First-principles data

At the PBE level, HfO₆Pb₂Sn [Amm2] shows a volume of the unit cell of 288.7 Å³ and a number of atoms in the cell of 20. According to r2SCAN, LiMn2Ni9 [P4/mmm] has a volume of the unit cell of 131.3 Å³, a number of atoms in the cell of 12 and a volume per atom of 10.94 Å³.